Simulation summary

formula	space group	theory	result
La3CoRu	P2_1/m, monoclinic	r²SCAN	principal EFG component V_zz at the Co site 6.30 ×10²¹ V/m²; η_Q(Co) 0.91; absolute value of the nuclear quadrupole coupling constant of cobalt 64.0 MHz; max. NQR freq. (Co) 12.5 MHz; principal EFG component V_zz at the Ru site 13.4 ×10²¹ V/m²; η_Q(Ru) 0.81
Fe6NiGe	C2/m, monoclinic	r²SCAN	principal EFG component V_zz at the Ni site 1.73 ×10²¹ V/m²; η_Q(Ni) 0.17; absolute value of the nuclear quadrupole coupling constant of nickel 6.76 MHz; max. NQR freq. (Ni) 3.39 MHz; principal EFG component V_zz at the Ge site 1.24 ×10²¹ V/m²; η_Q(Ge) 0.10
ZrRh4Zn2Ge	P4/mmm, tetragonal	r²SCAN	principal EFG component V_zz at the Ge site -1.02 ×10²¹ V/m²; η_Q(Ge) 0.00; absolute value of the nuclear quadrupole coupling constant of germanium 4.82 MHz; max. NQR freq. (Ge) 0.803 MHz
NaCoInF6	P-31c, trigonal	r2SCAN+U	principal EFG component V_zz at the Na site 0.163 ×10²¹ V/m²; η_Q(Na) 0.00; absolute value of the nuclear quadrupole coupling constant of sodium 0.409 MHz; max. NQR freq. (Na) 0.205 MHz; principal EFG component V_zz at the Co site 9.65 ×10²¹ V/m²; η_Q(Co) 0.00